{"compound": "marcasite-type osmium diantimonide (OsSb2)", "system": "element: Sb", "method": "r²SCAN+rVV10, harmonic", "r2SCAN first phonon gap ω_top/ω_bottom (no gap = 1)": 1, "r2SCAN ZPE [meV/atom]": 29.3, "vibrational contribution to the entropy at 298 K using the r²SCAN functional [J/(mol K)]": 101.7, "average vibrational frequency of Sb (r2SCAN) [cm⁻¹]": 163, "⟨F⟩_Sb (r²SCAN) [N/m]": 208, "RMS displacement of Sb along one axis at 0 K (r2SCAN) [Å]": 0.0312}
{"compound": "tetragonal Hf2 Ir1 N2", "space_group": "I4/mmm", "method": "r²SCAN, harmonic", "r2SCAN first phonon gap ω_top/ω_bottom (no gap = 1)": 1.93, "r2SCAN ZPE [meV/atom]": 56.0, "vibrational contribution to the entropy at 298 K using the r²SCAN functional [J/(mol K)]": 128.0}
{"compound": "monazite-type calcium selenate (CaSeO4)", "space_group": "P21/c", "method": "r²SCAN+rVV10, harmonic", "r2SCAN first phonon gap ω_top/ω_bottom (no gap = 1)": 1.05, "r2SCAN ZPE [meV/atom]": 72.5, "vibrational contribution to the entropy at 298 K using the r²SCAN functional [J/(mol K)]": 123.0, "harmonic volumetric heat capacity at 298 K (dispersion-corrected r2SCAN) [MJ/(m³·K)]": 2.365}
{"compound": "rhombohedral In8 S7 Se15 W7", "space_group": "R3", "method": "r²SCAN+rVV10, harmonic", "r2SCAN first phonon gap ω_top/ω_bottom (no gap = 1)": 1.04, "r2SCAN ZPE [meV/atom]": 35.3, "vibrational contribution to the entropy at 298 K using the r²SCAN functional [J/(mol K)]": 1228}
{"compound": "SnS", "space_group": "Pnma", "method": "r²SCAN+rVV10, harmonic", "r2SCAN first phonon gap ω_top/ω_bottom (no gap = 1)": 1.36, "r2SCAN ZPE [meV/atom]": 27.8, "vibrational contribution to the entropy at 298 K using the r²SCAN functional [J/(mol K)]": 76.4, "expt.": "standard entropy 77 J/(mol K) (B29, 298.15 K)"}
{"compound": "hexagonal Be1 Li1 P1", "space_group": "P63/mmc", "method": "r²SCAN, harmonic", "r2SCAN first phonon gap ω_top/ω_bottom (no gap = 1)": 1.59, "r2SCAN ZPE [meV/atom]": 63.0, "vibrational contribution to the entropy at 298 K using the r²SCAN functional [J/(mol K)]": 59.1}
{"compound": "trigonal Al1 N1 O1 Zn1", "space_group": "P3m1", "method": "r²SCAN, harmonic", "r2SCAN first phonon gap ω_top/ω_bottom (no gap = 1)": 1.04, "r2SCAN ZPE [meV/atom]": 79.6, "vibrational contribution to the entropy at 298 K using the r²SCAN functional [J/(mol K)]": 62.4}
{"compound": "hexagonal Fe3 Ga1 Ge2", "space_group": "P6/mmm", "method": "r²SCAN, harmonic", "r2SCAN first phonon gap ω_top/ω_bottom (no gap = 1)": 1, "r2SCAN ZPE [meV/atom]": 37.4, "vibrational contribution to the entropy at 298 K using the r²SCAN functional [J/(mol K)]": 172.2}
{"compound": "tetragonal F4 Mn3 O2", "space_group": "P42/mnm", "method": "harmonic phonons (r²SCAN, with PBEsol+U's Born charges)", "r2SCAN first phonon gap ω_top/ω_bottom (no gap = 1)": 1.07, "r2SCAN ZPE [meV/atom]": 57.1, "vibrational contribution to the entropy at 298 K using the r²SCAN functional [J/(mol K)]": 191.7, "harmonic heat capacity CV at 298 K (r2SCAN) [J/(mol K)]": 183.6}
{"compound": "hexagonal Ca4 Si7 Zn1", "space_group": "P-6m2", "method": "r²SCAN, harmonic", "r2SCAN first phonon gap ω_top/ω_bottom (no gap = 1)": 1.03, "r2SCAN ZPE [meV/atom]": 40.3, "vibrational contribution to the entropy at 298 K using the r²SCAN functional [J/(mol K)]": 344}
{"compound": "monoclinic Ru1 Sc2 Si2", "space_group": "C2/m", "method": "r²SCAN, harmonic", "r2SCAN first phonon gap ω_top/ω_bottom (no gap = 1)": 1.06, "r2SCAN ZPE [meV/atom]": 44.6, "vibrational contribution to the entropy at 298 K using the r²SCAN functional [J/(mol K)]": 124.5}
{"compound": "tetragonal magnesium aluminate (MgAl2O4)", "space_group": "I-42m", "method": "r²SCAN, harmonic", "r2SCAN first phonon gap ω_top/ω_bottom (no gap = 1)": 1, "r2SCAN ZPE [meV/atom]": 88.1, "vibrational contribution to the entropy at 298 K using the r²SCAN functional [J/(mol K)]": 92.4, "expt.": "MgAl2O4 (spinel, Fd-3m): standard entropy 19.3 cal/(mol K) (298 K)"}
{"compound": "chalcopyrite-type CuPN2", "method": "r²SCAN, harmonic", "r2SCAN first phonon gap ω_top/ω_bottom (no gap = 1)": 1.05, "r2SCAN ZPE [meV/atom]": 91.8, "vibrational contribution to the entropy at 298 K using the r²SCAN functional [J/(mol K)]": 64.0}
{"compound": "tetragonal Ag2 Be1 Si1 Te4", "space_group": "I-4", "method": "r²SCAN+rVV10, harmonic", "r2SCAN first phonon gap ω_top/ω_bottom (no gap = 1)": 2.13, "r2SCAN ZPE [meV/atom]": 31.2, "vibrational contribution to the entropy at 298 K using the r²SCAN functional [J/(mol K)]": 315.2}
{"compound": "cubic Al1 B1 Sc3", "space_group": "Pm-3m", "method": "r²SCAN, harmonic", "r2SCAN first phonon gap ω_top/ω_bottom (no gap = 1)": 1.07, "r2SCAN ZPE [meV/atom]": 43.6, "vibrational contribution to the entropy at 298 K using the r²SCAN functional [J/(mol K)]": 138.0}
{"compound": "W2O5", "space_group": "Cmmm", "method": "r²SCAN, harmonic", "r2SCAN first phonon gap ω_top/ω_bottom (no gap = 1)": 1, "r2SCAN ZPE [meV/atom]": 72.7, "vibrational contribution to the entropy at 298 K using the r²SCAN functional [J/(mol K)]": 123.2}